According to r2SCAN+U, CrF₆MgRb₂ in No. 139 has a Rb-site field-gradient asymmetry parameter of 0.00 and a Mg-site field-gradient asymmetry parameter of 0.00.
At the r²SCAN level, Ir₂MnNi in No. 123 shows a Mn-site field-gradient asymmetry parameter of 0.00, a V_zz at the Ni nucleus of 1.36 ×10²¹ V/m² and a Ni-site field-gradient asymmetry parameter of 0.00.
At the r²SCAN level, Ca₅Sr in No. 8 shows a Sr-site field-gradient asymmetry parameter of 0.86.
According to r²SCAN, Hf₂IrMn in No. 123 has a Hf-site field-gradient asymmetry parameter of 0.00, a V_zz at the Mn nucleus of 3.35 ×10²¹ V/m² and a Mn-site field-gradient asymmetry parameter of 0.00.
According to r²SCAN, CaLa₂Y₂ in No. 127 has a Ca-site field-gradient asymmetry parameter of 0.00 and a La-site field-gradient asymmetry parameter of 0.15.